Computed values

Sr4N2S [#63]; r2SCAN; volume of the unit cell (Z = 4): 649.9 Å³
GaTi2SiN5 [C2/c]; r2SCAN; volume of the unit cell: 756.7 Å³; number of atoms in the cell: 72; volume per atom: 10.51 Å³
YTa3N6 [P21/c]; r2SCAN; volume of the unit cell: 977.6 Å³; number of formula units Z: 8
epsilon-Ag3Sn [Pmmn]; BLYP; volume of the unit cell: 169.5 Å³; number of formula units Z: 2; volume per atom: 21.18 Å³
RbBa2SbO [#123]; PBEsol; volume of the unit cell (5 atoms): 154.4 Å³
Sc6FeCo [#139]; r2SCAN; volume of the unit cell: 329.0 Å³; number of atoms in the cell: 16; volume per atom: 20.56 Å³
Cr3AlC2 [P63/mmc]; r2SCAN; volume of the unit cell: 130.6 Å³; number of formula units Z: 2
Mg4AsBr4Cl [#174]; PET-OMAD-S+D3(BJ) (machine-learned potential); volume of the unit cell (Z = 1): 263.1 Å³; volume per atom: 26.31 Å³
Cd2HfZrO6 [#146]; MACE-MPA-0 (machine-learned potential); volume of the unit cell (hexagonal axes): 411.9 Å³; number of formula units Z: 3
alpha-Na2B4O7 [#2]; RPBE; volume of the unit cell (52 atoms): 647.4 Å³
Ba2GeS4 [#11]; PBEsol; volume of the unit cell (Z = 2): 373.7 Å³; volume per atom: 26.69 Å³
MoTc2Si [#123]; PBEsol; volume of the unit cell (Z = 1): 54.92 Å³